{"compound": "β-ZnP2O6", "method": "r2SCAN meta-GGA", "unit cell volume [Å³]": 954.0, "number of atoms in the cell": 72}
{"compound": "potassium hafnium titanium oxide K2HfTiO5", "space_group": "Cmc21", "method": "r2SCAN meta-GGA", "volume of the unit cell (36 atoms) [Å³]": 544.7}
{"compound": "CuIn2WO4", "space_group": "P-1", "method": "r2SCAN meta-GGA", "volume of the conventional unit cell [Å³]": 1098, "number of formula units Z": 10}
{"compound": "Lu-Pa-Sc-Pt compound LuPa2Sc2Pt5", "space_group": "P21/m", "method": "r2SCAN meta-GGA", "volume of the conventional unit cell (20 atoms) [Å³]": 410.0}
{"compound": "CuPt-type InGaP2", "method": "MACE-MPA-0 (machine-learned potential)", "cell volume V (hexagonal axes) [Å³]": 286.6, "number of formula units Z": 3}
{"compound": "CsCl-type LuZn", "method": "MS0", "cell volume V (2 atoms) [Å³]": 41.04}
{"compound": "D019 Ti3Ga", "space_group": "P63/mmc", "method": "DFT (PBEsol)", "unit cell volume (Z = 2) [Å³]": 125.7}
{"compound": "titanium carbide TiC", "space_group": "P63/mmc", "method": "DFT (PBEsol)", "unit cell volume (8 atoms) [Å³]": 84.12}
{"compound": "O7 P2 Si1", "space_group": "P21", "method": "r2SCAN meta-GGA", "unit cell volume [Å³]": 221.4, "number of atoms in the cell": 20}
{"compound": "Ag2CuIn", "space_group": "I4/mmm", "method": "HSE06 hybrid DFT", "unit cell volume [Å³]": 138.2, "number of formula units Z": 2, "volume per atom [Å³]": 17.28}
{"compound": "Hf-Nb-Ni compound Hf3NbNi2", "space_group": "Fd-3m", "method": "r2SCAN meta-GGA", "unit cell volume [Å³]": 1662, "number of formula units Z": 16, "volume per atom [Å³]": 17.31}
{"compound": "manganese oxide MnO", "space_group": "P42/mmc", "method": "SevenNet-0 (machine-learned potential)", "remark": "not the ground state", "unit cell volume [Å³]": 54.17, "number of atoms in the cell": 4}